{"formula": "Zn3CdS2Se2", "sg": "R3m, #160", "case": "neutral cadmium vacancy, supercell size: 32 atoms", "xc": "r2SCAN+D4", "remark": "doubtful: the moment doesn't fit the electron count, so bands are partly filled on this k-mesh", "total magnetization of the cell [Bohr magnetons]": 0.546, "largest atomic spin magnetic moment [Bohr magnetons]": 0.119}
{"formula": "NiMg6O8", "sg": "Fm-3m, #225", "case": "neutral nickel on the magnesium site, supercell size: 30 atoms", "xc": "r2SCAN+rVV10", "total magnetization of the cell [Bohr magnetons]": 2, "largest atomic spin magnetic moment [Bohr magnetons]": 1.670}
{"formula": "fergusonite NbYO4", "sg": "C2/c, #15", "case": "strontium-on-niobium substitution, 1 in every 4 substituted", "xc": "PBEsol+U", "total magnetization of the cell [Bohr magnetons]": 3, "largest atomic spin magnetic moment [Bohr magnetons]": 0.554}
{"formula": "NiNbGe2", "sg": "P4/nmm", "case": "neutral Ni interstitial, 32-atom cell", "xc": "HSE06", "remark": "doubtful", "total magnetization of the cell [Bohr magnetons]": 6.215}
{"formula": "LiP", "sg": "P21/c, #14", "case": "tin-on-phosphorus substitution (4-fold site), 1 in every 32 substituted", "xc": "r2SCAN", "total magnetization of the cell [Bohr magnetons]": 1, "largest atomic spin magnetic moment [Bohr magnetons]": 0.163}
{"formula": "Cs2Li3GaO4", "sg": "Ibam", "case": "Ni substituting for Li (site 2 of 2), 1 in 12", "xc": "vdW-DF-cx", "total magnetization of the cell [Bohr magnetons]": 1, "largest atomic spin magnetic moment [Bohr magnetons]": 0.854}
{"formula": "AgAuK2O4", "sg": "Amm2, #38", "case": "neutral gold vacancy, supercell size: 32 atoms", "xc": "r2SCAN", "total magnetization of the cell [Bohr magnetons]": 3, "largest atomic spin magnetic moment [Bohr magnetons]": 0.753}
{"formula": "TaBiO4", "sg": "P-1, #2", "case": "hafnium-on-tantalum substitution (site 2 of 2), 1 in every 4 substituted", "xc": "BLYP", "total magnetization of the cell [Bohr magnetons]": 0.925, "largest atomic spin magnetic moment [Bohr magnetons]": 0.195}
{"formula": "AgRbO2", "sg": "Cmcm, #63", "case": "phosphorus-on-oxygen substitution, 1 in every 16 substituted", "xc": "r2SCAN+D4", "total magnetization of the cell [Bohr magnetons]": 1, "largest atomic spin magnetic moment [Bohr magnetons]": 0.444}
{"formula": "alpha-MoO3", "sg": "Pnma", "case": "Ag substituting for Mo, 12.5% Ag", "xc": "PBEsol+SOC", "remark": "doubtful: the moment doesn't fit the electron count, so bands are partly filled on this k-mesh", "total magnetization of the cell [Bohr magnetons]": 2.14, "largest atomic spin magnetic moment [Bohr magnetons]": 0.847, "magnitude of the largest atomic orbital magnetic moment [Bohr magnetons]": 0.014}
{"formula": "LT-PtTiGe", "case": "molybdenum-on-germanium substitution, Mo doping level: 25%", "xc": "r2SCAN", "remark": "doubtful: the moment doesn't fit the electron count, so bands are partly filled on this k-mesh", "total magnetization of the cell [Bohr magnetons]": 1.75, "largest atomic spin magnetic moment [Bohr magnetons]": 1.272}
{"formula": "scheelite-type MoCaO4", "case": "nickel-on-molybdenum substitution, 1 in every 4 substituted", "xc": "optB88-vdW", "total magnetization of the cell [Bohr magnetons]": 4, "largest atomic spin magnetic moment [Bohr magnetons]": 1.394}
{"formula": "M'-TaYO4", "sg": "P2/c, #13", "case": "manganese-on-tantalum substitution, 1 in every 4 substituted", "xc": "r2SCAN+rVV10", "total magnetization of the cell [Bohr magnetons]": 2, "largest atomic spin magnetic moment [Bohr magnetons]": 1.788}
{"formula": "Mg2SnSiN4", "sg": "P2221", "case": "neutral Sn vacancy, 32-atom cell", "xc": "r2SCAN+D3(BJ)", "total magnetization of the cell [Bohr magnetons]": 4, "largest atomic spin magnetic moment [Bohr magnetons]": 0.746}
{"formula": "Zn4Mg3O7", "sg": "Imm2, #44", "case": "neutral zinc vacancy (site 1 of 2), supercell size: 28 atoms", "xc": "PBEsol", "total magnetization of the cell [Bohr magnetons]": 1.999, "largest atomic spin magnetic moment [Bohr magnetons]": 0.360}
{"formula": "GaRuSr4O8", "sg": "Cmmm, #65", "case": "neutral oxygen vacancy (next to 1 Ga), supercell size: 28 atoms", "xc": "PBEsol", "remark": "not the ground state", "total magnetization of the cell [Bohr magnetons]": 4, "largest atomic spin magnetic moment [Bohr magnetons]": 1.132}